| Compound | Space group | System | Theory | Remark | Result |
|---|---|---|---|---|---|
| chalcopyrite cadmium tin phosphide | - | $\mathrm{Al_{Sn}}$, in the growth limit that most favours this defect | r2SCAN+rVV10 with HSE06 band edges | - | formation energy at the VBM for charge state +1 1.17 eV; formation energy at the VBM for charge state 0 0.89 eV; formation energy at the VBM for charge state -1 0.92 eV |
| Ag2GeTe2S | Cmc21 | Te on Ge's site, in the growth that favours it most | r2SCAN+rVV10 with HSE06 band edges | further charges may be stable | formation energy at the VBM for charge state 0 0.77 eV |
| ZrO2 | P42/nmc | S on O's site, in the growth that favours it most | r2SCAN with HSE06 band edges | further charges may be stable | formation energy at the VBM for charge state +4 -6.42 eV; formation energy at the VBM for charge state +3 -3.65 eV; formation energy at the VBM for charge state +1 1.25 eV; formation energy at the VBM for charge state 0 2.83 eV |
| NASICON-type RbSn$_2$(PO$_4$)$_3$ | - | $\mathrm{Vac_{Sn}}$, Wyckoff position 6c at (0, 0, 0.34), growth conditions giving the defect its lowest formation energy | r2SCAN with HSE06 band edges | - | formation energy at the VBM for charge state +1 6.75 eV; formation energy at the VBM for charge state 0 8.60 eV; formation energy at the VBM for charge state -2 13.98 eV; formation energy at the VBM for charge state -3 16.29 eV; formation energy at the VBM for charge state -4 20.79 eV |
| SrTiO$_3$ (strontium titanium oxide) | P4mm, tetragonal | $\mathrm{Ti_{Sr}}$, in the growth limit that most favours this defect | r2SCAN with HSE06 band edges | further charges may be stable; By its imaginary polar vibration the perfect crystal would distort at 0 K, and these numbers are for the undistorted form | formation energy at the VBM for charge state +2 -4.37 eV; formation energy at the VBM for charge state +1 -1.77 eV |
| Cu2Al2TeSe3 | C2 | Te vacancy, in the growth that favours it most | r2SCAN with HSE06 band edges | - | formation energy at the VBM for charge state +2 1.42 eV; formation energy at the VBM for charge state +1 2.51 eV; formation energy at the VBM for charge state 0 2.71 eV; formation energy at the VBM for charge state -1 3.99 eV; formation energy at the VBM for charge state -2 5.87 eV |
| TbErAg$_2$Se$_4$ | Cmm2, orthorhombic | $\mathrm{Zr_{Tb}}$, in the growth limit that most favours this defect | r2SCAN with HSE06 band edges | further charges may be stable | formation energy at the VBM for charge state +1 0.06 eV; formation energy at the VBM for charge state 0 1.25 eV; formation energy at the VBM for charge state -1 3.12 eV |
| SrZr$_4$(PO$_4$)$_6$ | R$\bar{3}$, rhombohedral | $\mathrm{Li_{Sr}}$, in the growth limit that most favours this defect | r2SCAN with HSE06 band edges | further charges may be stable | formation energy at the VBM for charge state +1 2.10 eV; formation energy at the VBM for charge state 0 1.59 eV; formation energy at the VBM for charge state -1 2.97 eV |
| SrCaP$_2$ | P$\bar{6}$2m, hexagonal | $\mathrm{O_{P}}$, 2e site, x = 0, y = 0, z = 0.19, in the growth limit that most favours the defect | r2SCAN+rVV10 with HSE06 band edges | - | formation energy at the VBM for charge state +1 2.70 eV; formation energy at the VBM for charge state 0 2.17 eV; formation energy at the VBM for charge state -1 2.24 eV |
| NaY(PO$_4$)F | C2/m, monoclinic | $\mathrm{Cr_{Y}}$, in the growth limit that most favours this defect | r2SCAN with HSE06 band edges | further charges may be stable | formation energy at the VBM for charge state +3 1.96 eV; formation energy at the VBM for charge state +2 1.51 eV; formation energy at the VBM for charge state +1 1.10 eV; formation energy at the VBM for charge state 0 2.25 eV; formation energy at the VBM for charge state -1 6.22 eV; formation energy at the VBM for charge state -2 12.99 eV |
| Ca$_2$SnO$_4$ (calcium orthostannate) | Imma, orthorhombic | $\mathrm{La_{Ca}}$, 4e site, x = 0, y = 0.25, z = 0.61, in the growth limit that most favours the defect | r2SCAN with HSE06 band edges | - | formation energy at the VBM for charge state +1 -2.54 eV; formation energy at the VBM for charge state 0 1.14 eV; formation energy at the VBM for charge state -1 4.96 eV |
| MgO (magnesia) | - | $\mathrm{Ti_{Mg}}$, in the growth limit that most favours this defect | r2SCAN with HSE06 band edges | - | formation energy at the VBM for charge state +2 -6.74 eV; formation energy at the VBM for charge state +1 -3.34 eV; formation energy at the VBM for charge state 0 1.67 eV; formation energy at the VBM for charge state -1 8.45 eV |
| 8H-zinc(II) sulfide | P6$_3$mc, hexagonal | $\mathrm{Cl_{S}}$, 2b site (1/3, 2/3, 0.84), under the growth conditions most favorable for the defect | r2SCAN with HSE06 band edges | - | formation energy at the VBM for charge state +1 -1.43 eV; formation energy at the VBM for charge state 0 1.91 eV; formation energy at the VBM for charge state -1 5.27 eV |
| Cd$_4$ZnSe$_5$ | R3m, rhombohedral | $\mathrm{Li_{Zn}}$, in the growth limit that most favours this defect | r2SCAN+rVV10 with HSE06 band edges | further charges may be stable | formation energy at the VBM for charge state +1 0.95 eV; formation energy at the VBM for charge state 0 0.71 eV; formation energy at the VBM for charge state -1 0.82 eV |
| half-Heusler ScNiBi | F$\bar{4}$3m, cubic | $\mathrm{Vac_{Ni}}$, in the growth limit that most favours this defect | r2SCAN with HSE06 band edges | - | formation energy at the VBM for charge state 0 0.37 eV |
| La2Si2O7 | C2/m | P on Si's site, in the growth that favours it most | r2SCAN with HSE06 band edges | - | formation energy at the VBM for charge state +1 -2.86 eV; formation energy at the VBM for charge state -1 6.80 eV |